{"compound": "HgCd2", "space_group": "I4/mmm", "method": "r²SCAN, for the best-conducting or the mean polarisation", "energy of the lowest plasmon for the best-conducting or the mean polarisation [eV]": 7.38}